formula; space group; case; functional; result
GaMnPd2; Fm-3m; -; WC; net magnetic moment μ 1.0 Bohr magnetons per atom
C6H3KN2O4; Cc; -; r2SCAN+rVV10 and r2SCAN; "position of the strongest Raman peak 1433 cm^-1; percentage of the total Raman spectral area in the strongest line 19; Raman efficiency dS/dΩ of the most intense line 120 ×10⁻⁹ per cm per sr; summed Raman efficiency ΣS_i (all peaks) 630 ×10⁻⁹ per cm per sr; average electronic permittivity ε_el 2.65"
K3GeO3(NH2); P-1; -; r²SCAN; ΔH_f -1.4 eV atom⁻¹
Na2CrBr4; C2/m; -; r2SCAN+U+rVV10; "electron effective mass along the b axis 2.3 mₑ; electron effective mass m_e* at 19° to [101] 2.4 mₑ; electron effective mass m_e* at 18° to [10−1] 27 mₑ"
InAu2Mg3La3; P-62m; -; r²SCAN; "stiffness coefficient c11 71.0 GPa; stiffness coefficient c12 35.2 GPa; stiffness coefficient c13 54.4 GPa; stiffness coefficient c33 86.0 GPa; stiffness coefficient c44 33.4 GPa"
IrY2O6; P21/c; at 300 kelvin; r²SCAN; "ω at 50% κ_ph accumulation (100 nm grains) 60 cm^-1; ω at 90% κ_ph accumulation (100 nm grains) 190 cm^-1"
Ga2Ni9Ti; P4/mmm; -; r²SCAN; DOS(E_F) 0.63 per eV per atom
TiZrEuSrO6; F-43m; -; r²SCAN; "magnetic moment at the Eu site 6.78 Bohr magnetons; magnetic moment at the Ti site 0.06 Bohr magnetons"
Pd7ZnSb2As2; I4/mmm; -; r²SCAN; density of states at the Fermi level with spin-orbit coupling 0.37 per eV per atom
ZnRbAs; P63/mmc; -; GGA-PBEsol; "calculated density 4.500 g/cm3; average nearest-neighbor distance 2.836 angstrom; unit cell dimension a 4.217 angstrom; c 10.82 angstrom; avg. distance from As to its 3 NNs 2.435 angstrom"
GaGeS3; C2/m; -; r2SCAN+SOC; "spin-orbit-induced spin splitting in the valence band 0.00 meV; spin-splitting parameter α of the valence band 0.00 eV Å; spin-splitting energy ΔE (CB) 0.00 meV; spin-splitting coefficient α for conduction electrons 0.00 eV Å"
Al3CuAs2Te2; P-4m2; -; HSE; calculated min. direct gap 1.599 eV